First-principles data

BaFeF6 (I4/mmm) by r2SCAN+U shifted to the HSE06 gap -> computed absorption threshold measured from the band-gap energy 0.21 eV, lowest photon energy with direct absorption coefficient α_dir ≥ 10 μm⁻¹ 2.14 eV, optical absorption coefficient for vertical transitions at a wavelength of 589 nm 7.6 per μm, η_max of an ideal 0.5 μm thick solar cell (direct transitions only) 12.7 %
Cu₂CdSiSe₂S₂ (Fmm2) by r2SCAN shifted to the HSE06 gap -> computed absorption threshold measured from the band-gap energy 0.07 eV, lowest photon energy with direct absorption coefficient α_dir ≥ 10 μm⁻¹ 3.09 eV, optical absorption coefficient for vertical transitions at a wavelength of 589 nm 2.4 per μm, η_max of an ideal 0.5 μm thick solar cell (direct transitions only) 22.4 %
Pr₃NS₃ (Pnma) by r2SCAN shifted to the HSE06 gap (remark: 4f levels left out) -> computed absorption threshold measured from the band-gap energy 0.61 eV, lowest photon energy with direct absorption coefficient α_dir ≥ 10 μm⁻¹ 3.17 eV, optical absorption coefficient for vertical transitions at a wavelength of 589 nm 0.00 per μm, η_max of an ideal 0.5 μm thick solar cell (direct transitions only) 9.4 %
Tl3MnIn3Br8 (R-3m) by r2SCAN+U+rVV10 shifted to the HSE06 gap -> computed absorption threshold measured from the band-gap energy 0.11 eV, lowest photon energy with direct absorption coefficient α_dir ≥ 10 μm⁻¹ 3.21 eV, optical absorption coefficient for vertical transitions at a wavelength of 589 nm 0.00 per μm, η_max of an ideal 0.5 μm thick solar cell (direct transitions only) 12.1 %